Simulation summary

r²SCAN run on Sr₃Cu₂O₅ (Immm, No. 71), for T = 600 K finished: median free path (heat carriers) = 11 nm, median speed (heat carriers) = 3.2 km/s, median lifetime (heat carriers) = 3.3 ps
r²SCAN run on thortveitite-type YPS, for T = 300 K finished: median free path (heat carriers) = 39 nm, median speed (heat carriers) = 3.6 km/s, median lifetime (heat carriers) = 9.3 ps
r2SCAN+U run on cobaltous carbonate (CoCO₃) (Pnma, No. 62), for T = 600 K finished: median free path (heat carriers) = 8.2 nm, median speed (heat carriers) = 3.3 km/s, median lifetime (heat carriers) = 2.0 ps
r²SCAN run on BaLu₂O₄ (Fd3̄m, No. 227), for T = 300 K finished: median free path (heat carriers) = 85 nm, median speed (heat carriers) = 2.3 km/s, median lifetime (heat carriers) = 29 ps
r²SCAN run on TiTaC₂ (P4/mmm, No. 123), for T = 600 K finished: median free path (heat carriers) = 46 nm, median speed (heat carriers) = 3.3 km/s, median lifetime (heat carriers) = 13 ps
r²SCAN run on BiAlO₃ (Pcca, No. 54), for T = 300 K finished: median free path (heat carriers) = 19 nm, median speed (heat carriers) = 2.3 km/s, median lifetime (heat carriers) = 9.7 ps
r2SCAN+rVV10 run on Rb₄LaCe₃S₈ (R3̄m, No. 166), for T = 300 K finished: median free path (heat carriers) = 26 nm, median speed (heat carriers) = 2.1 km/s, median lifetime (heat carriers) = 12 ps
r²SCAN run on EuPS₃ (P2₁/c, No. 14), for T = 600 K finished: median free path (heat carriers) = 25 nm, median speed (heat carriers) = 2.1 km/s, median lifetime (heat carriers) = 11 ps
r2SCAN+rVV10 run on α-hafnium nitride bromide, for T = 600 K finished: median free path (heat carriers) = 7.0 nm, median speed (heat carriers) = 2.5 km/s, median lifetime (heat carriers) = 3.7 ps
r²SCAN run on Y₄N₂Te₂S (C2/m, No. 12), for T = 300 K finished: median free path (heat carriers) = 25 nm, median speed (heat carriers) = 2.3 km/s, median lifetime (heat carriers) = 11 ps
r²SCAN run on Y₃C₄ (P4/mnc, No. 128), for T = 300 K finished: median free path (heat carriers) = 36 nm, median speed (heat carriers) = 3.4 km/s, median lifetime (heat carriers) = 10 ps
r²SCAN run on CaZn₂P₂ (P3̄m1, No. 164), for T = 300 K finished: median free path (heat carriers) = 49 nm, median speed (heat carriers) = 3.1 km/s, median lifetime (heat carriers) = 15 ps
r²SCAN run on Sm₂US₅ (Pnma, No. 62), for T = 600 K finished: median free path (heat carriers) = 19 nm, median speed (heat carriers) = 2.3 km/s, median lifetime (heat carriers) = 7.0 ps
r2SCAN+rVV10 run on MgCdSe₂ (P4̄m2, No. 115), for T = 300 K finished: median free path (heat carriers) = 74 nm, median speed (heat carriers) = 1.9 km/s, median lifetime (heat carriers) = 39 ps
r²SCAN run on sodium bromate (NaBrO₃) (P2₁3, No. 198), for T = 300 K finished: median free path (heat carriers) = 11 nm, median speed (heat carriers) = 2.1 km/s, median lifetime (heat carriers) = 4.9 ps
r²SCAN run on CdZn₄Se₄S (Imm2, No. 44), for T = 300 K finished: median free path (heat carriers) = 200 nm, median speed (heat carriers) = 2.3 km/s, median lifetime (heat carriers) = 79 ps